HSE06 run on Nb₂TiWC₄ [P3m1, no. 156] finished: volume of the unit cell = 100.4 Å³, number of formula units Z = 1
r2SCAN run on YS₂ [P2₁/c, no. 14] finished: conventional cell volume (Z = 4) = 242.5 Å³
r2SCAN-L run on BeCu₂SnS₄ [I4̄, no. 82] finished: conventional cell volume = 295.1 Å³, number of atoms in the cell = 16
PBEsol run on Li₂NiGa [F4̄3m, no. 216] finished: unit cell volume (16 atoms) = 195.0 Å³, volume per atom = 12.19 Å³
PBEsol run on In2Al2NAs3 [Amm2] finished: cell volume V (Z = 2) = 345.6 Å³, volume per atom = 21.60 Å³
PBEsol run on Ag₂ZnSiTe₄ [I4̄2m, no. 121] finished: cell volume = 464.9 Å³, number of atoms in the cell = 16
vdW-DF2 run on Sn₃Si₅GeC₃ [Cm, no. 8] finished: unit cell volume (Z = 2) = 476.7 Å³, volume per atom = 19.86 Å³
r2SCAN run on ThMn₂Al₃ [P6/mmm, no. 191] finished: unit cell volume (Z = 1) = 109.0 Å³, volume per atom = 18.16 Å³